| Compound | Space group | Method | Remark | Result |
|---|---|---|---|---|
| orthorhombic Y12Cu5Sn | Immm, no. 71 | r2SCAN meta-GGA | - | volume of the conventional unit cell 935.3 Å³; number of atoms in the cell 36; volume per atom 25.98 Å³ |
| tetragonal Ge2C | I-4m2, no. 119 | optB86b-vdW | - | volume of the conventional unit cell (12 atoms) 183.1 Å³ |
| orthorhombic PdNi2CuIn2 | Cmmm, no. 65 | PET-OMat-S (machine-learned potential) | - | volume of the unit cell 210.0 Å³; number of atoms in the cell 12 |
| rhombohedral Mo2AuC | R3m, no. 160 | r2SCAN meta-GGA | - | unit cell volume (hexagonal axes, Z = 3) 166.0 Å³ |
| Nb2GaC MAX phase | - | revTPSS | - | unit cell volume (Z = 2) 115.0 Å³ |
| C4H8N10O6 | P-1 | r²SCAN+rVV10 | - | cell volume 530.9 Å³; number of formula units Z 2 |
| monoclinic InGa3P3Sb | Pm, no. 6 | MACE-MPA-0 (machine-learned potential) | - | unit cell volume 196.2 Å³; number of formula units Z 1 |
| triclinic FeC3O3S | P-1, no. 2 | r2SCAN meta-GGA | - | cell volume V 562.9 Å³; number of atoms in the cell 32 |
| tetragonal Ba2Ca2P2O | I4/mmm, no. 139 | r²SCAN+rVV10 | - | unit cell volume 355.9 Å³; number of formula units Z 2 |
| tetragonal HfAsBi | P4/nmm, no. 129 | DFT (PBEsol) | - | unit cell volume (Z = 2) 139.2 Å³ |
| orthorhombic DyRh2Si | Cmcm, no. 63 | DFT (PBE) | - | cell volume (Z = 4) 284.5 Å³ |
| monoclinic SrGeS2 | Pm, no. 6 | DFT-LDA | - | unit cell volume (4 atoms) 87.37 Å³ |
| TaW | P-1 | r2SCAN meta-GGA | - | volume of the unit cell 269.1 Å³; number of formula units Z 8 |
| K6TcF12 | P-1 | r2SCAN meta-GGA | - | cell volume 355.1 Å³; number of formula units Z 1 |
| hexagonal AgBGe | P6_3/mmc, no. 194 | DFT-LDA | - | conventional cell volume (Z = 2) 86.66 Å³; volume per atom 14.44 Å³ |
| SnSb | P6/mmm | DFT (PBEsol) | - | conventional cell volume 54.79 Å³; number of atoms in the cell 2; volume per atom 27.39 Å³ |
| monoclinic Ge7Si | C2/m, no. 12 | DFT (PBEsol) | - | unit cell volume 716.0 Å³; number of atoms in the cell 32 |
| TiSSe | P-3m1 | GFN1-xTB (tight binding) | doubtful: it relaxed to a cell whose proportions differ from the given one's by over 8% | conventional cell volume (6 atoms) 109.2 Å³; volume per atom 18.20 Å³ |
| cubic Rb2PbF6 | Fm-3m, no. 225 | r²SCAN+rVV10 | - | unit cell volume 653.0 Å³; number of atoms in the cell 36; volume per atom 18.14 Å³ |
| cubic Be2Ti3FeC | Fd-3m, no. 227 | DFT (PBE) | - | unit-cell volume 1313 Å³; number of formula units Z 16; volume per atom 11.72 Å³ |
| HfZr3Se8 | P-4m2 | PET-MAD-S 1.6 (machine-learned potential) | - | unit cell volume 292.6 Å³; number of atoms in the cell 12; volume per atom 24.39 Å³ |
| tetragonal WGe | P4/nmm, no. 129 | r2SCAN meta-GGA | - | conventional cell volume 60.84 Å³; number of atoms in the cell 4; volume per atom 15.21 Å³ |
| tetragonal SmRu2Al2B | P4/mmm, no. 123 | r2SCAN meta-GGA | - | unit cell volume 96.72 Å³; number of formula units Z 1 |
| LiF | P63/mmc | HSE06 hybrid DFT | - | unit-cell volume 33.64 Å³; number of atoms in the cell 4; volume per atom 8.410 Å³ |